[r2SCAN+rVV10] ammonium hexachloropalladate [P2_1/c]: mean Bader atomic volume of nitrogen = 14.3 Å^3, mean Bader atomic volume of hydrogen = 2.8 Å^3, mean Bader atomic volume of palladium = 12.5 Å^3, mean Bader atomic volume of chlorine = 27.6 Å^3
[r²SCAN] Mg5Rh4Ag [P4/mmm]: mean Bader atomic volume of magnesium = 5.3 Å^3, mean Bader atomic volume of rhodium = 25.2 Å^3, mean Bader atomic volume of silver = 25.9 Å^3